Simulation summary

Q: What does r2SCAN+rVV10 give for 3R-NbSe2 (R3m)?
A: The percent expansion of the a axis for 1% volume expansion is 0.14 and the percentage change in lattice constant c for a volume change of 1% is 0.72.

Task: estimate the r²SCAN result for Hf5Ge3 (P6_3/mcm).
Answer: percent expansion of the a axis for 1% volume expansion 0.31 and percentage change in lattice constant c for a volume change of 1% 0.38

Q: What does r²SCAN give for KAuF4 (I4/mcm)?
A: The percent expansion of the a axis for 1% volume expansion is 0.44 and the percentage change in lattice constant c for a volume change of 1% is 0.12.

Task: estimate the r²SCAN result for AgMg2AlS4 (I-42m).
Answer: percent expansion of the a axis for 1% volume expansion 0.30 and percentage change in lattice constant c for a volume change of 1% 0.40